Simulation summary

Task: estimate the r2SCAN+rVV10 result for KPb2SbCl8 [P2/m].
Answer: ΔE_hull 76 meV atom⁻¹, atomization energy per atom 3.12 eV/atom, density ρ 3.82 g/cm³ and heat of formation with spin-orbit effects included -1.362 eV/atom

Q: What does r²SCAN give for Na3Cu3As2 [R-3m]?
A: The ΔE_hull is 0.0 meV atom⁻¹, the atomization energy per atom is 2.96 eV/atom and the density ρ is 4.40 g/cm³.

Q: What does r2SCAN+rVV10 give for CsNdMgTe₃ [Cmcm, no. 63] (remark: 4f levels left out)?
A: The ΔE_hull is 0.0 meV atom⁻¹, the density ρ is 4.91 g/cm³ and the heat of formation with spin-orbit effects included is -1.461 eV/atom.